{"formula": "LiAlS2", "sg": "P3m1", "xc": "r²SCAN+rVV10", "volume of the conventional unit cell (Z = 1) [Å³]": 78.00}
{"formula": "K2Al2SSe3", "sg": "P3m1", "xc": "PBE+D3(BJ)", "volume of the unit cell [Å³]": 216.8, "number of formula units Z": 1}
{"formula": "InGa2AlP4", "sg": "I-4", "xc": "PET-OMat-S (machine-learned potential)", "unit-cell volume (16 atoms) [Å³]": 354.1, "volume per atom [Å³]": 22.13}
{"formula": "MgS", "sg": "P3m1", "xc": "DFT-r2SCAN", "cell volume V (8 atoms) [Å³]": 174.5}
{"formula": "Ga4AlN3Sb2", "sg": "R3m", "xc": "DFT-HSE06", "conventional cell volume (hexagonal axes, Z = 3) [Å³]": 499.0, "volume per atom [Å³]": 16.63}
{"formula": "LiMgN", "sg": "Fddd", "xc": "r²SCAN+rVV10", "volume of the conventional unit cell [Å³]": 502.1, "number of formula units Z": 16}
{"formula": "Pt3S2", "sg": "R32", "xc": "DFT-r2SCAN", "cell volume (hexagonal axes, 15 atoms) [Å³]": 256.3, "volume per atom [Å³]": 17.09}
{"formula": "LiLuZnP2", "sg": "P3m1", "xc": "DFT-HSE06", "unit-cell volume [Å³]": 89.85, "number of formula units Z": 1}
{"formula": "ZrTa2Mo2C5", "sg": "C2/m", "xc": "PET-OMat-S (machine-learned potential)", "unit cell volume [Å³]": 226.3, "number of formula units Z": 2}
{"formula": "Nb6AgHg3", "sg": "Amm2", "xc": "r²SCAN+SOC", "cell volume [Å³]": 373.3, "number of atoms in the cell": 20}
{"formula": "Ti2NbSe3Te3", "sg": "P3m1", "xc": "rev-vdW-DF2", "cell volume V (Z = 1) [Å³]": 214.7}
{"formula": "Cr3Si-type Mo3Sn", "xc": "rev-vdW-DF2", "cell volume V [Å³]": 132.2, "number of atoms in the cell": 8}
{"formula": "Mg2Zn5CdO8", "sg": "P1", "xc": "MACE-MPA-0 (machine-learned potential)", "unit cell volume (16 atoms) [Å³]": 205.4}
{"formula": "WSeTe", "sg": "P-6m2", "xc": "DFT (LDA)", "volume of the conventional unit cell [Å³]": 130.0, "number of atoms in the cell": 6}
{"formula": "Hf6CoTe2", "sg": "P-62m", "xc": "DFT (LDA)", "volume of the unit cell (Z = 1) [Å³]": 173.8, "volume per atom [Å³]": 19.31}
{"formula": "AgBaSF", "sg": "P4/nmm", "xc": "DFT-HSE06", "unit cell volume (8 atoms) [Å³]": 169.9}
{"formula": "Fe3CoNi2", "sg": "P3m1", "xc": "EAM (force field)", "volume of the conventional unit cell [Å³]": 67.87, "number of atoms in the cell": 6}
{"formula": "Rb2AgLiTe2", "sg": "P-4m2", "xc": "PET-MAD-S 1.6 (machine-learned potential)", "unit-cell volume (Z = 1) [Å³]": 195.1}
{"formula": "LaIrGa3", "sg": "I4mm", "xc": "N12", "unit cell volume [Å³]": 192.4, "number of formula units Z": 2, "volume per atom [Å³]": 19.24}
{"formula": "Y2Sc2Ga2O", "sg": "I4/mmm", "xc": "DFT-r2SCAN", "volume of the conventional unit cell [Å³]": 284.1, "number of atoms in the cell": 14}
{"formula": "BaZrN2", "sg": "P4/nmm", "xc": "DFT-PBEsol", "remark": "doubtful: two programs disagree under PBEsol", "unit-cell volume [Å³]": 142.4, "number of formula units Z": 2, "volume per atom [Å³]": 17.81}
{"formula": "chalcopyrite CdGeAs2", "xc": "PET-OMat-S (machine-learned potential)", "conventional cell volume [Å³]": 422.6, "number of atoms in the cell": 16}
{"formula": "Sr2FeBiO6", "sg": "P4/mmm", "xc": "DFT-PBEsol", "cell volume [Å³]": 135.0, "number of atoms in the cell": 10}
{"formula": "SnSi2Ge3", "sg": "P3m1", "xc": "DFT (LDA)", "unit cell volume [Å³]": 271.7, "number of formula units Z": 2}
{"formula": "matlockite-type BiOI", "xc": "optB86b-vdW", "cell volume V (Z = 2) [Å³]": 148.1}
{"formula": "Ca2RhRuO6", "sg": "C2/m", "xc": "DFT-r2SCAN", "unit-cell volume [Å³]": 222.8, "number of atoms in the cell": 20}
{"formula": "BaSrS2O8", "sg": "R-3", "xc": "r²SCAN+D3(BJ)+SOC", "volume of the conventional unit cell (hexagonal axes) [Å³]": 516.5, "number of formula units Z": 3, "volume per atom [Å³]": 14.35}
{"formula": "cubic perovskite BaRuO3", "sg": "Pm-3m", "xc": "SevenNet-l3i5 (machine-learned potential)", "volume of the conventional unit cell (5 atoms) [Å³]": 67.12}
{"formula": "Mo", "xc": "HISS", "cell volume [Å³]": 30.66, "number of atoms in the cell": 2, "volume per atom [Å³]": 15.33}
{"formula": "YF3", "sg": "P-3m1", "xc": "DFT-HSE06", "unit-cell volume [Å³]": 58.60, "number of formula units Z": 1, "volume per atom [Å³]": 14.65}
{"formula": "NiCo2B", "sg": "Pnma", "xc": "MACE-MPA-0 (machine-learned potential)", "volume of the unit cell [Å³]": 150.3, "number of atoms in the cell": 16}
{"formula": "Cs2WO4", "sg": "Fd-3m", "xc": "r²SCAN+rVV10", "unit cell volume [Å³]": 1235, "number of atoms in the cell": 56}